According to PBEsol, HfTiMoAu (P4mm) has an enthalpy of formation of -0.37 eV atom⁻¹.